First-principles data

Q: What does HSE06 give for Ag$_{2}$Au$_{4}$Y (#139)?
A: The unit cell volume (Z = 2) is 273.6 Å³.